formula	space group	functional	result
V3WIr4	Pmmm	r2SCAN	energy above hull 50 meV/atom; cohesive energy 6.79 eV/atom; states at Fermi level 0.85 per eV per atom; unenhanced Sommerfeld coefficient 16.16 mJ/(mol K²); density 16.38 g/cm³; formation energy with spin-orbit coupling -0.477 eV/atom
UMn2Al10	Cmcm	r2SCAN	energy above hull 0.0 meV/atom; cohesive energy 3.92 eV/atom; states at Fermi level 0.48 per eV per atom; unenhanced Sommerfeld coefficient 14.8 mJ/(mol K²); density 4.91 g/cm³; formation energy with spin-orbit coupling -0.243 eV/atom
Gd5Sn3O	P63/mcm	r2SCAN	energy above hull 47 meV/atom; cohesive energy 4.99 eV/atom; states at Fermi level 0.32 per eV per atom; unenhanced Sommerfeld coefficient 6.84 mJ/(mol K²); density 8.52 g/cm³; formation energy with spin-orbit coupling -1.357 eV/atom
Y2In9Sn	P4/mmm	r2SCAN	energy above hull 59 meV/atom; cohesive energy 3.05 eV/atom; states at Fermi level 0.46 per eV per atom; unenhanced Sommerfeld coefficient 13.0 mJ/(mol K²); density 7.28 g/cm³; formation energy with spin-orbit coupling -0.295 eV/atom
FeCo2Ni9	P4/mmm	r2SCAN	energy above hull 23 meV/atom; cohesive energy 4.70 eV/atom; states at Fermi level 0.84 per eV per atom; unenhanced Sommerfeld coefficient 23.8 mJ/(mol K²); density 9.07 g/cm³
BaAu4In2Bi	R-3m	r2SCAN	energy above hull 126 meV/atom; cohesive energy 3.22 eV/atom; states at Fermi level 0.36 per eV per atom; unenhanced Sommerfeld coefficient 6.88 mJ/(mol K²); density 11.14 g/cm³; formation energy with spin-orbit coupling -0.354 eV/atom
MgHf2Ga9	P4/mmm	r2SCAN	energy above hull 73 meV/atom; cohesive energy 3.57 eV/atom; states at Fermi level 0.39 per eV per atom; unenhanced Sommerfeld coefficient 10.9 mJ/(mol K²); density 8.20 g/cm³; formation energy with spin-orbit coupling -0.240 eV/atom
Sr2Mg4Ag3Zn	P-4m2	r2SCAN	energy above hull 66 meV/atom; cohesive energy 2.21 eV/atom; states at Fermi level 0.51 per eV per atom; unenhanced Sommerfeld coefficient 11.9 mJ/(mol K²); density 4.40 g/cm³
Rh4CuAl5	P4/mmm	r2SCAN	energy above hull 18 meV/atom; cohesive energy 5.35 eV/atom; states at Fermi level 0.21 per eV per atom; unenhanced Sommerfeld coefficient 5.0 mJ/(mol K²); density 7.70 g/cm³
V2RuIr5	Pbam	r2SCAN	energy above hull 10 meV/atom; cohesive energy 6.89 eV/atom; states at Fermi level 0.59 per eV per atom; unenhanced Sommerfeld coefficient 11.12 mJ/(mol K²); density 17.57 g/cm³; formation energy with spin-orbit coupling -0.486 eV/atom
Ba5GaI5	C2/m	r2SCAN+rVV10	energy above hull 29 meV/atom; cohesive energy 3.48 eV/atom; states at Fermi level 0.21 per eV per atom; unenhanced Sommerfeld coefficient 5.6 mJ/(mol K²); density 4.47 g/cm³; formation energy with spin-orbit coupling -1.524 eV/atom
YBi2IrO8	Cmmm	r2SCAN	energy above hull 100 meV/atom; cohesive energy 4.74 eV/atom; states at Fermi level 0.21 per eV per atom; unenhanced Sommerfeld coefficient 5.9 mJ/(mol K²); density 8.12 g/cm³; formation energy with spin-orbit coupling -1.453 eV/atom